{"compound": "TiW₃", "space_group": "Fm-3m", "method": "PBEsol + spin-orbit coupling", "highest phonon energy [meV]": 38}